Computed values

Sr2AgSn3 (Cm) by DFT-PBEsol -> unit cell volume 334.8 Å³, number of atoms in the cell 12
Cd2HgTe3 (Imm2) by WC -> unit cell volume (12 atoms) 405.7 Å³
TiTaH4 (P4/mmm) by DFT-r2SCAN -> unit cell volume (Z = 1) 44.28 Å³
Cs2TeBr4I2 (I4/mmm) by DFT-r2SCAN -> unit cell volume (Z = 2) 737.1 Å³, volume per atom 40.95 Å³
RbPSe6 (Pca21) by BLYP (remark: it relaxed far from the starting structure) -> unit cell volume (32 atoms) 1851 Å³
KO4Br (I41/a) by DFT-PBEsol -> unit cell volume (Z = 4) 398.5 Å³
Zr2TaVGe2 (Immm) by DFT-r2SCAN -> unit cell volume (12 atoms) 212.2 Å³
V2RuCoSi2 (Pmn21) by DFT-r2SCAN -> unit cell volume 152.7 Å³, number of atoms in the cell 12
CuNiSn4 (R-3m) by DFT (LDA) -> unit cell volume (hexagonal axes) 362.2 Å³, number of atoms in the cell 18, volume per atom 20.12 Å³
NbWO4 (Pm) by DFT (LDA) -> unit cell volume (Z = 1) 68.45 Å³, volume per atom 11.41 Å³
Ba5Al6 (P-6m2) by PET-OMat-S (machine-learned potential) -> unit cell volume 359.8 Å³, number of formula units Z 1
RbAuSe (Cmcm) by r2SCAN+rVV10 -> unit cell volume 375.1 Å³, number of atoms in the cell 12
Ta5NbN6 (P-62m) by DFT-r2SCAN -> unit cell volume 136.9 Å³, number of atoms in the cell 12
LiFeSbO4 (Imma) by PBE+U -> unit cell volume 340.2 Å³, number of formula units Z 4
Sc12Ni6Te (Im-3) by DFT-r2SCAN -> unit cell volume 738.0 Å³, number of atoms in the cell 38
SrZnInGa2 (C2) by PET-OMat-S (machine-learned potential) -> unit cell volume (10 atoms) 232.3 Å³
ordered Cs2.5K0.5P (P-6m2) by DFT-PBEsol -> unit cell volume (8 atoms) 334.5 Å³
Y3Pt4Al4 (Immm) by DFT-r2SCAN -> unit cell volume 416.5 Å³, number of formula units Z 2
V2FeNi9 (Immm) by DFT-PBEsol -> unit cell volume 256.7 Å³, number of atoms in the cell 24
SbO2 (P42/mnm) by MACE-MPA-0 (machine-learned potential) -> unit cell volume (6 atoms) 83.37 Å³
TaOCl2Br (C2/m) by r2SCAN+D3(BJ) -> unit cell volume (20 atoms) 482.7 Å³
CsNbBr6 (cesium hexabromoniobate(V)) (R-3m) by PET-MAD-S 1.6 (machine-learned potential) -> unit cell volume (hexagonal axes, Z = 3) 906.4 Å³
MgTeSe4 (P2/c) by DFT-PBEsol -> unit cell volume (Z = 2) 313.7 Å³
NaNiF4 (Cmc21) by r2SCAN+U -> unit cell volume (Z = 4) 285.6 Å³